First-principles data

crystal & space group & functional & incompressibility [GPa] & lab value \\
\hline
MgCr2F12 & P-1 & r²SCAN+U+rVV10 & 26 & - \\
V & Pm-3n & r2SCAN & 191 & V (bcc, Im-3m): bulk modulus 156 GPa \\
Au$_3$Bi$_5$Sb & P31m, No. 157 & PET-OMat-S (machine-learned potential) & 59 & - \\
ordered Mg$_{0.125}$Zn$_{0.875}$ & Fm-3m, No. 225 & r2SCAN & 76 & - \\
HfTa$_2$C$_2$ & Immm, No. 71 & r2SCAN & 229 & - \\
InGeTe$_3$ & P-31m, No. 162 & r²SCAN+rVV10 & 27 & - \\
Ca$_2$AlNO$_2$ & Cmc2$_1$, No. 36 & SevenNet-l3i5 (machine-learned potential) & 97 & - \\
As$_4$SeS$_3$Br$_4$ & Cm, No. 8 & rVV10 & 24 & - \\
InAsO$_4$·H$_2$O & P-1, No. 2 & r2SCAN & 52 & - \\
ThCr2Si2-type PrCo2P2 & - & r2SCAN & 112 & - \\
Ta5V & Cmmm & SevenNet-l3i5 (machine-learned potential) & 197 & - \\
BaRuN$_3$ & Cmcm, No. 63 & r2SCAN & 91 & - \\
La$_3$Y$_4$S$_8$ & C2/m, No. 12 & r2SCAN & 78 & - \\
Pd$_8$PtAl$_2$ & C2/m, No. 12 & r2SCAN & 183 & - \\
ScHfNi$_4$Ga$_2$ & P-6m2, No. 187 & r2SCAN & 151 & - \\
GaGeSb & R-3m, No. 166 & PBEsol & 55 & - \\